Simulation summary

## monoclinic InGaZnO₄ (space group P2/m, no. 10), Al-vacancy pair (Al_Ga–V_Ga), chemically ordered alloy
r2SCAN results
remark: Al_Ga–v_Ga can rearrange into a lower defect
metastable (-/2-) charge transition level above the VBM: 0.69 eV

## m-HfO₂, Al-La pair (Al_Hf–La_Hf)
HSE06 results
remark: the host may rearrange around Al_Hf–La_Hf(0)
metastable (0/-) charge transition level above the VBM: 1.70 eV
metastable (0/-) charge transition level below the CBM: 3.98 eV

## bixbyite Y₂O₃, Si-O pair (Si_Y–Oᵢ)
r2SCAN results
metastable (2+/+) charge transition level above the VBM: 0.04 eV
metastable (-/2-) charge transition level above the VBM: 4.74 eV
metastable (2-/3-) charge transition level above the VBM: 4.21 eV

## monoclinic ZrO2 (space group P21/c), C on O's site next to Ga on Zr's site
HSE06 results
remark: the host may rearrange around C_O–Ga_Zr(+5); C_O–Ga_Zr(+5) may not be converged
metastable (5+/4+) charge transition level above the VBM: 3.18 eV
metastable (5+/4+) charge transition level below the CBM: 2.03 eV